With r2SCAN+rVV10, we obtain for Pmn2₁ copper zinc silicon sulfide (010) covered by P3̄m1 SrZn₂As₂ (0001) a work of separation of 0.57 J/m², a shortest distance across of 2.35 Å and an interface dipole of 0.04 eV.
Calculations on R3m germanium telluride (112̄0) covered by Cmc2₁ molybdenum diphosphide (111) with r2SCAN+rVV10 (remark: this method failed a lab check: work of separation) yield a work of separation of 0.976 J/m².
Calculations on Fm-3m Au(100) on C2/m Sc2Si2O7(110), fit 3 with r2SCAN+rVV10 (remark: this method failed a lab check: work of separation) yield a work of separation of 0.602 J/m².
Calculations on I-42d ZnSnP2(110) on P-4m2 Ga2AsP(100) [zincblende (110)] with r2SCAN+rVV10 yield a work of separation of 1.99 J/m², a shortest distance across of 2.33 Å and an interface dipole of 0.01 eV.
With r2SCAN+rVV10, we obtain for Cmcm HfSi2(010) on F-43m BN(100) (remark: this method failed a lab check: work of separation) a work of separation of 4.61 J/m².
Calculations on titanium aluminide (101)/ruthenium dioxide (110) (rutile type) with r2SCAN+rVV10 (remark: this method failed its lab check) yield a work of separation of 4.38 J/m², a work of adhesion (at most twice the metal's surface energy) of 4.09 J/m² and a contact angle of 0 degrees.
With r2SCAN+rVV10, we obtain for Fd3̄m magnesium indium sulfide (100) covered by Pm3̄m Cu₃Au (100) (remark: this method failed a lab check: work of separation) a work of separation of 1.63 J/m².
With r2SCAN+rVV10, we obtain for Pa3̄ magnesium ditelluride (100) covered by Fm3̄m nickel (100) (remark: this method failed a lab check: work of separation) a work of separation of 1.81 J/m².
Calculations on F4̄3m lithium zinc nitride (110) covered by P3₁21 selenium (101̄0) with r2SCAN+rVV10 yield a work of separation of 0.77 J/m², a shortest distance across of 1.84 Å and an interface dipole of 0.20 eV.
With r2SCAN+rVV10, we obtain for I4/m Ga2Te5(100) on F-43m GaAs(111)B a work of separation of 0.872 J/m², a shortest distance across of 2.59 Å and an interface dipole of 0.146 eV.
With r2SCAN+rVV10, we obtain for Fm3̄m rubidium chloride (110) covered by I4₁/amd gadolinium vanadate (100) a work of separation of 0.657 J/m², a shortest distance across of 2.54 Å and an interface dipole of 1.67 eV.
With r2SCAN+rVV10, we obtain for R3̄m KPrTe₂ (101̄1) covered by Fm3̄m magnesium sulfide (100) a work of separation of 0.25 J/m², a shortest distance across of 3.11 Å and an interface dipole of 0.61 eV.
With r2SCAN+rVV10, we obtain for Pm3̄m strontium titanate (100) covered by Pm3̄m potassium magnesium fluoride (100), lattice match 3 a work of separation of 0.768 J/m², a shortest distance across of 2.15 Å and an interface dipole of -0.126 eV.
With r2SCAN+rVV10, we obtain for Be(0001) on Mo-ended MoB2(0001) (rhombohedral MoB2 structure) a work of separation of 4.46 J/m², a work of adhesion (at most twice the metal's surface energy) of 3.99 J/m², a contact angle of 0 degrees and a spacing of 1.91 Å.
With r2SCAN+rVV10, we obtain for Pna2₁ bismuth indate (100) covered by I4/mmm indium (101) (remark: this method failed a lab check: work of separation) a work of separation of 0.849 J/m².
With r2SCAN+rVV10, we obtain for P4₂/nmc zirconia (101) covered by I4/mmm Th₂N₂Te (101) a work of separation of 0.90 J/m², a shortest distance across of 2.02 Å and an interface dipole of -1.63 eV.